{"compound": "Th2Pt4BeSi3", "space_group": "P-4m2, #115", "method": "r2SCAN", "color coordinate L*": 72, "CIELAB red-green coordinate a*": 1, "CIELAB b*": 0.00, "C* value in CIELAB color space": 1}
{"compound": "CeNiGa2", "space_group": "Cmmm, #65", "method": "r2SCAN", "plasma frequency [eV]": 3.32, "RMS Fermi velocity [×10⁵ m/s]": 3.25, "λ × ρ0 [×10⁻¹⁶ Ω m²]": 16.1, "minimum plasma energy ħω_p [eV]": 1.73, "maximum plasma frequency [eV]": 3.95, "best-axis ρλ [×10⁻¹⁶ Ω m²]": 11.4}